crystal  symmetry  case  method  out-of-plane strain ε_⊥ for the (110) orientation [%]
TiHfN₂O  I4mm  +1.6% biaxial strain in the (110) plane  DFT (r2SCAN)  -0.786